With r2SCAN, we obtain for rhombohedral Zn₁₅Mn₂Ca₂ (R3̄m) a distance to the convex hull of 19 meV atom⁻¹, an E_coh of 1.91 eV/atom, a Fermi-level density of states of 0.35 per eV per atom, a bare linear specific-heat coefficient γ_b of 15.8 mJ/(mol K²) and a density of 6.43 g cm⁻³. Calculations on tetragonal Pd₉NbY₂ (P4/mmm) with r2SCAN yield a distance to the convex hull of 0.0 meV atom⁻¹, an E_coh of 5.04 eV/atom, a Fermi-level density of states of 0.14 per eV per atom, a bare linear specific-heat coefficient γ_b of 3.8 mJ/(mol K²) and a density of 10.31 g cm⁻³. With r2SCAN, we obtain for Pt3Au2 (R-3m) a distance to the convex hull of 34 meV atom⁻¹, an E_coh of 4.74 eV/atom, a Fermi-level density of states of 1.03 per eV per atom, a bare linear specific-heat coefficient γ_b of 12.15 mJ/(mol K²), a density of 20.2 g cm⁻³ and a heat of formation with spin-orbit effects included of 0.019 eV/atom. With r2SCAN, we obtain for tetragonal Co₂Ti₂Sc (I4/mmm) a distance to the convex hull of 159 meV atom⁻¹, an E_coh of 4.74 eV/atom, a Fermi-level density of states of 0.58 per eV per atom, a bare linear specific-heat coefficient γ_b of 6.80 mJ/(mol K²) and a density of 5.44 g cm⁻³. With r2SCAN, we obtain for tetragonal Al₂AuPdLa (P4/nmm) a distance to the convex hull of 0.0 meV atom⁻¹, an E_coh of 4.61 eV/atom, a Fermi-level density of states of 0.55 per eV per atom, a bare linear specific-heat coefficient γ_b of 6.50 mJ/(mol K²), a density of 8.15 g cm⁻³ and a heat of formation with spin-orbit effects included of -0.899 eV/atom. With r2SCAN, we obtain for Sr2Zn7In (P-4m2) a distance to the convex hull of 43 meV atom⁻¹, an E_coh of 1.90 eV/atom, a Fermi-level density of states of 0.44 per eV per atom, a bare linear specific-heat coefficient γ_b of 10.4 mJ/(mol K²) and a density of 5.94 g cm⁻³. Calculations on Zn2Ni9O13 (C2/m) with r²SCAN+U yield a distance to the convex hull of 91 meV atom⁻¹, a Fermi-level density of states of 0.18 per eV per atom, a bare linear specific-heat coefficient γ_b of 10.3 mJ/(mol K²) and a density of 6.47 g cm⁻³. With r²SCAN+rVV10, we obtain for monoclinic BiY₆Sb₂As₃ (C2/m) a distance to the convex hull of 24 meV atom⁻¹, an E_coh of 5.16 eV/atom, a Fermi-level density of states of 0.12 per eV per atom, a bare linear specific-heat coefficient γ_b of 3.5 mJ/(mol K²), a density of 6.18 g cm⁻³ and a heat of formation with spin-orbit effects included of -1.550 eV/atom.